Simulation summary

WS2 [P-6m2] by r²SCAN+rVV10 → energy per unit area required to peel a layer from the bulk 14.4 meV Å⁻², energy cost per atom of exfoliating a layer 42 meV atom⁻¹, E_exf (lower-energy stacking) 22.4 meV Å⁻², monolayer ionization energy 5.95 eV
C6H4CuN5 [P-1] by r²SCAN+rVV10 → energy per unit area required to peel a layer from the bulk 14.5 meV Å⁻², energy cost per atom of exfoliating a layer 23 meV atom⁻¹, monolayer ionization energy 4.10 eV, electron affinity of the monolayer 2.19 eV, layer thickness d (between outermost atomic centres) 6.31 Å
TiS3 [P21/m] by r²SCAN+rVV10 → energy per unit area required to peel a layer from the bulk 21.9 meV Å⁻², energy cost per atom of exfoliating a layer 47 meV atom⁻¹, monolayer ionization energy 5.59 eV, electron affinity of the monolayer 5.07 eV, layer thickness d (between outermost atomic centres) 5.67 Å
Dy2Te5O13 [P-1] by r²SCAN+rVV10 (remark: 4f levels left out) → energy per unit area required to peel a layer from the bulk 47.5 meV Å⁻², energy cost per atom of exfoliating a layer 68 meV atom⁻¹, monolayer ionization energy 5.83 eV, electron affinity of the monolayer 2.29 eV
Ge3As2P [C2/m] by r²SCAN+rVV10 → energy per unit area required to peel a layer from the bulk 18.8 meV Å⁻², energy cost per atom of exfoliating a layer 64 meV atom⁻¹, monolayer ionization energy 5.66 eV, electron affinity of the monolayer 3.82 eV
chalcostibite CuSbS2 [Pnma] by r²SCAN+D4 → energy per unit area required to peel a layer from the bulk 42.8 meV Å⁻²
SnSb2Te4 [R-3m] by optB86b-vdW → energy per unit area required to peel a layer from the bulk 25.0 meV Å⁻², ionisation energy of a free-standing layer 5.03 eV, total magnetic moment per area of an isolated single layer 0 μB per nm², calculated difference between the minimum direct gap and the fundamental band gap of the freestanding monolayer 0.11 eV, calculated ΔE_g (free-standing 1L − bulk) 0.56 eV